Calculations on ZrPd<sub>6</sub>Au<sub>2</sub> (space group P4<sub>2</sub>/mnm, No. 136) with r2SCAN yield a mean Bader effective charge Q<sub>B</sub> of Zr of 1.89 e, a mean Bader effective charge Q<sub>B</sub> of Pd of -0.18 e and a mean Bader effective charge Q<sub>B</sub> of Au of -0.41 e. Calculations on Sr<sub>4</sub>Ta<sub>3</sub>O<sub>10</sub> (space group I4/mmm, No. 139) with r2SCAN yield a mean Bader effective charge Q<sub>B</sub> of Sr of 1.60 e, a mean Bader effective charge Q<sub>B</sub> of Ta of 2.59 e and a mean Bader effective charge Q<sub>B</sub> of O of -1.42 e. Calculations on YBiIrO<sub>6</sub> (space group P-31c, No. 163) with r2SCAN yield a mean Bader effective charge Q<sub>B</sub> of Y of 2.26 e, a mean Bader effective charge Q<sub>B</sub> of Bi of 2.08 e, a mean Bader effective charge Q<sub>B</sub> of Ir of 2.23 e and a mean Bader effective charge Q<sub>B</sub> of O of -1.10 e. Calculations on Y<sub>2</sub>Co<sub>2</sub>In (space group Immm, No. 71) with r2SCAN yield a mean Bader effective charge Q<sub>B</sub> of Y of 1.53 e, a mean Bader effective charge Q<sub>B</sub> of Co of -1.09 e and a mean Bader effective charge Q<sub>B</sub> of In of -0.88 e. Calculations on Ni<sub>3</sub>GaSn<sub>5</sub> (space group C2/m, No. 12) with r2SCAN yield a mean Bader effective charge Q<sub>B</sub> of Ni of -0.62 e, a mean Bader effective charge Q<sub>B</sub> of Ga of 0.27 e and a mean Bader effective charge Q<sub>B</sub> of Sn of 0.32 e. Calculations on Y3RuPt2InSn2 (space group Amm2) with r2SCAN yield a mean Bader effective charge Q<sub>B</sub> of Y of 1.73 e, a mean Bader effective charge Q<sub>B</sub> of Ru of -1.17 e, a mean Bader effective charge Q<sub>B</sub> of Pt of -1.85 e, a mean Bader effective charge Q<sub>B</sub> of In of -0.06 e and a mean Bader effective charge Q<sub>B</sub> of Sn of -0.13 e. With r²SCAN+U, we obtain for MnIn<sub>2</sub>CrO<sub>6</sub> (space group P1, No. 1) a mean Bader effective charge Q<sub>B</sub> of Mn of 1.83 e, a mean Bader effective charge Q<sub>B</sub> of In of 1.96 e, a mean Bader effective charge Q<sub>B</sub> of Cr of 1.88 e and a mean Bader effective charge Q<sub>B</sub> of O of -1.27 e. Calculations on PbBiCu<sub>4</sub>FeS<sub>6</sub> (space group Pmc2<sub>1</sub>, No. 26) with r2SCAN yield a mean Bader effective charge Q<sub>B</sub> of Pb of 1.09 e, a mean Bader effective charge Q<sub>B</sub> of Bi of 1.27 e, a mean Bader effective charge Q<sub>B</sub> of Cu of 0.53 e, a mean Bader effective charge Q<sub>B</sub> of Fe of 1.07 e and a mean Bader effective charge Q<sub>B</sub> of S of -0.92 e. With r2SCAN, we obtain for Sr<sub>2</sub>Rh<sub>3</sub>Ge<sub>2</sub> (space group Pmma, No. 51) a mean Bader effective charge Q<sub>B</sub> of Sr of 1.34 e, a mean Bader effective charge Q<sub>B</sub> of Rh of -0.71 e and a mean Bader effective charge Q<sub>B</sub> of Ge of -0.28 e. With r2SCAN, we obtain for NbIr<sub>3</sub>In<sub>2</sub> (space group P4/mmm, No. 123) a mean Bader effective charge Q<sub>B</sub> of Nb of 1.41 e, a mean Bader effective charge Q<sub>B</sub> of Ir of -1.02 e and a mean Bader effective charge Q<sub>B</sub> of In of 0.82 e. Calculations on MgAgSb (space group Pnma) with r2SCAN yield a mean Bader effective charge Q<sub>B</sub> of Mg of 1.59 e, a mean Bader effective charge Q<sub>B</sub> of Ag of -0.34 e and a mean Bader effective charge Q<sub>B</sub> of Sb of -1.25 e. Calculations on AgMgAlF6 (space group P-31c) with r2SCAN yield a mean Bader effective charge Q<sub>B</sub> of Ag of 0.84 e, a mean Bader effective charge Q<sub>B</sub> of Mg of 1.79 e, a mean Bader effective charge Q<sub>B</sub> of Al of 2.63 e and a mean Bader effective charge Q<sub>B</sub> of F of -0.88 e. Calculations on C<sub>7</sub>H<sub>5</sub>Cl<sub>5</sub>OTi (space group P-1, No. 2) with r²SCAN+rVV10 yield a mean Bader effective charge Q<sub>B</sub> of Ti of 2.12 e, a mean Bader effective charge Q<sub>B</sub> of H of 0.09 e, a mean Bader effective charge Q<sub>B</sub> of C of 0.14 e, a mean Bader effective charge Q<sub>B</sub> of O of -1.23 e and a mean Bader effective charge Q<sub>B</sub> of Cl of -0.47 e. Calculations on BeSnCl<sub>4</sub> (space group Pmn2<sub>1</sub>, No. 31) with r²SCAN+rVV10 yield a mean Bader effective charge Q<sub>B</sub> of Be of 1.72 e, a mean Bader effective charge Q<sub>B</sub> of Sn of 1.38 e and a mean Bader effective charge Q<sub>B</sub> of Cl of -0.78 e. Calculations on Sc<sub>2</sub>CuGe<sub>2</sub> (space group P4/mbm, No. 127) with r2SCAN yield a mean Bader effective charge Q<sub>B</sub> of Sc of 1.50 e, a mean Bader effective charge Q<sub>B</sub> of Cu of -0.49 e and a mean Bader effective charge Q<sub>B</sub> of Ge of -1.25 e. Calculations on Sc<sub>3</sub>Au<sub>2</sub>Zn<sub>4</sub> (space group C2/m, No. 12) with r2SCAN yield a mean Bader effective charge Q<sub>B</sub> of Sc of 1.59 e, a mean Bader effective charge Q<sub>B</sub> of Au of -1.62 e and a mean Bader effective charge Q<sub>B</sub> of Zn of -0.38 e. With r2SCAN, we obtain for Ca<sub>8</sub>Pd<sub>3</sub>Au<sub>2</sub> (space group Cmmm, No. 65) a mean Bader effective charge Q<sub>B</sub> of Ca of 1.29 e, a mean Bader effective charge Q<sub>B</sub> of Pd of -1.92 e and a mean Bader effective charge Q<sub>B</sub> of Au of -2.27 e. Calculations on La<sub>2</sub>Pt<sub>5</sub>Ga<sub>3</sub> (space group Ibam, No. 72) with r2SCAN yield a mean Bader effective charge Q<sub>B</sub> of La of 1.69 e, a mean Bader effective charge Q<sub>B</sub> of Pt of -0.97 e and a mean Bader effective charge Q<sub>B</sub> of Ga of 0.50 e. Calculations on Mn<sub>5</sub>Ge<sub>2</sub> (space group Ibam, No. 72) with r2SCAN yield a mean Bader effective charge Q<sub>B</sub> of Mn of 0.42 e and a mean Bader effective charge Q<sub>B</sub> of Ge of -1.04 e. With r2SCAN, we obtain for Cs<sub>3</sub>ScF<sub>6</sub> (space group P2<sub>1</sub>/c, No. 14) a mean Bader effective charge Q<sub>B</sub> of Cs of 0.92 e, a mean Bader effective charge Q<sub>B</sub> of Sc of 2.23 e and a mean Bader effective charge Q<sub>B</sub> of F of -0.83 e. With r2SCAN, we obtain for Ac<sub>2</sub>AuIrO<sub>8</sub> (space group P-1, No. 2) a mean Bader effective charge Q<sub>B</sub> of Au of 1.09 e, a mean Bader effective charge Q<sub>B</sub> of Ac of 2.36 e, a mean Bader effective charge Q<sub>B</sub> of Ir of 2.36 e and a mean Bader effective charge Q<sub>B</sub> of O of -1.02 e. With r2SCAN, we obtain for Hf<sub>4</sub>AlC<sub>2</sub>N (space group P6<sub>3</sub>/mmc, No. 194) a mean Bader effective charge Q<sub>B</sub> of Hf of 1.82 e, a mean Bader effective charge Q<sub>B</sub> of Al of -0.91 e, a mean Bader effective charge Q<sub>B</sub> of C of -2.22 e and a mean Bader effective charge Q<sub>B</sub> of N of -1.93 e. Calculations on Pd<sub>12</sub>Ga<sub>3</sub>Sn (space group P4/mmm, No. 123) with r2SCAN yield a mean Bader effective charge Q<sub>B</sub> of Pd of -0.25 e, a mean Bader effective charge Q<sub>B</sub> of Ga of 0.69 e and a mean Bader effective charge Q<sub>B</sub> of Sn of 0.89 e. Calculations on Y<sub>2</sub>CuO<sub>4</sub> (space group Cmce, No. 64) with r2SCAN yield a mean Bader effective charge Q<sub>B</sub> of Y of 2.21 e, a mean Bader effective charge Q<sub>B</sub> of Cu of 1.03 e and a mean Bader effective charge Q<sub>B</sub> of O of -1.36 e. With r2SCAN, we obtain for La<sub>2</sub>ScIn<sub>3</sub> (space group P4/mmm, No. 123) a mean Bader effective charge Q<sub>B</sub> of La of 1.14 e, a mean Bader effective charge Q<sub>B</sub> of Sc of 1.37 e and a mean Bader effective charge Q<sub>B</sub> of In of -1.22 e. With r2SCAN, we obtain for Nd2Tc2O7 (space group Fd-3m) a mean Bader effective charge Q<sub>B</sub> of Nd of 2.23 e, a mean Bader effective charge Q<sub>B</sub> of Tc of 2.14 e and a mean Bader effective charge Q<sub>B</sub> of O of -1.25 e. With r²SCAN+rVV10, we obtain for Cs<sub>2</sub>YGaI<sub>6</sub> (space group Fm-3m, No. 225) a mean Bader effective charge Q<sub>B</sub> of Cs of 0.87 e, a mean Bader effective charge Q<sub>B</sub> of Y of 1.95 e, a mean Bader effective charge Q<sub>B</sub> of Ga of 0.59 e and a mean Bader effective charge Q<sub>B</sub> of I of -0.71 e. With r²SCAN+rVV10, we obtain for RhAuBi<sub>4</sub> (space group C2/c, No. 15) a mean Bader effective charge Q<sub>B</sub> of Rh of -0.63 e, a mean Bader effective charge Q<sub>B</sub> of Au of -0.66 e and a mean Bader effective charge Q<sub>B</sub> of Bi of 0.32 e. Calculations on NaCaP3O9 (space group P-1) with r2SCAN yield a mean Bader effective charge Q<sub>B</sub> of Na of 0.90 e, a mean Bader effective charge Q<sub>B</sub> of Ca of 1.69 e, a mean Bader effective charge Q<sub>B</sub> of P of 3.88 e and a mean Bader effective charge Q<sub>B</sub> of O of -1.58 e. Calculations on Sr<sub>2</sub>IrZn<sub>3</sub>Ge<sub>4</sub> (space group P-4m2, No. 115) with r2SCAN yield a mean Bader effective charge Q<sub>B</sub> of Sr of 1.38 e, a mean Bader effective charge Q<sub>B</sub> of Ir of -1.06 e, a mean Bader effective charge Q<sub>B</sub> of Zn of 0.05 e and a mean Bader effective charge Q<sub>B</sub> of Ge of -0.46 e. With r2SCAN, we obtain for LiSrSbS<sub>3</sub> (space group P2<sub>1</sub>/c, No. 14) a mean Bader effective charge Q<sub>B</sub> of Li of 0.90 e, a mean Bader effective charge Q<sub>B</sub> of Sr of 1.56 e, a mean Bader effective charge Q<sub>B</sub> of Sb of 1.16 e and a mean Bader effective charge Q<sub>B</sub> of S of -1.21 e. With r2SCAN, we obtain for BaAg4In4 (space group P42/nmc) a mean Bader effective charge Q<sub>B</sub> of Ba of 1.33 e, a mean Bader effective charge Q<sub>B</sub> of Ag of -0.49 e and a mean Bader effective charge Q<sub>B</sub> of In of 0.15 e.